With r2SCAN+rVV10, we obtain for Dy12C6I17 (C2/c) (remark: 4f levels left out) a ΔE_hull of 0.0 meV atom⁻¹ and a volumetric mass density of 6.52 g/cm³.
Calculations on Sr4Rh2ZrO9 (P321) with r2SCAN shifted to the HSE06 gap yield a threshold energy for direct absorption of 1 per micrometer of 3.92 eV, a computed blueshift of the absorption onset from the bandgap of 0.05 eV, a threshold energy for direct absorption of 10 per micrometer of 4.18 eV, a direct absorption coefficient at 589 nm of 0.00 per μm and a η_max of an ideal 0.5 μm thick solar cell (direct transitions only) of 0.1 %.
With r2SCAN+rVV10, we obtain for the (10-1) surface of Tm(OH)2Cl (P21/m) (ending in Cl (out of OCl) over Tm, O (out of OCl) and H, from the bulk band edges) (remark: 4f levels left out) an E_vac − E_CBM of 3.6 eV.
With r2SCAN+U, we obtain for LiVO2 (C2/m) (at 600 K) a lattice thermal conductivity along the a axis within a single 100 nm grain of 5.4 W/m-K, a single-grain lattice thermal conductivity κl (b axis, 100 nm grain) of 5.8 W/m-K and a c-axis lattice thermal conductivity of a single 100 nm grain of 2.9 W/m-K.
With r²SCAN, we obtain for MgAs2O4 (P4_2/mbc) a bulk modulus divided by modulus of rigidity of 2.01, a longitudinal sound velocity vL of 5.11 km s⁻¹, a transverse elastic wave velocity vt of 2.79 km s⁻¹, a Debye sound velocity vD of 3.11 km s⁻¹, a T_Debye of 385 K and an amorphous limit of the lattice thermal conductivity of 1.0 W/m-K.
Calculations on BaLuCuTe2Se (Cmcm) with r2SCAN+rVV10 yield a ΔE_hull of 1 meV atom⁻¹, an energy of cohesion of 4.66 eV/atom, a volumetric mass density of 7.03 g/cm³ and a formation energy per atom including spin-orbit coupling of -1.543 eV/atom.
With PBEsol + spin-orbit coupling, we obtain for beta-LiSn (I41/amd) a median phonon energy weighted by contribution to the resistivity at 77 K of 8.6 meV.
With LDA, we obtain for baddeleyite-type HfO2 a computed electronic band gap of 3.9 eV. When HfO2 (P21/c) is measured, the band gap is 5.8 eV (monoclinic).
With SCAN+rVV10, we obtain for MgHgZn2Te4 (P3m1) a computed min. direct gap of 0.565 eV.
Calculations on Se (C2/c) (+1% biaxial strain in the (001) plane, other dimensions held) with r2SCAN+D3(BJ) yield an avg. NN distance rNN of 2.348 Å, a minimum first-shell distance around Se of 2.340 Å and a distance from selenium to the furthest atom in its first coordination sphere of 2.367 Å.
With r²SCAN, we obtain for YScMg2Ag4 (R-3m) a Vzz(Y) of -0.41 ×10²¹ V/m², a (Vxx − Vyy)/Vzz at the Y site of 0.00, a Vzz(Sc) of -0.24 ×10²¹ V/m², a (Vxx − Vyy)/Vzz at the Sc site of 0.00, a magnitude of e²qQ/h at the Sc site of 1.29 MHz and a highest Sc NQR frequency of 0.277 MHz.
With r²SCAN, we obtain for Hf3BSe3 (P2_1/m) a Fermi-level density of states of 0.21 per eV per atom.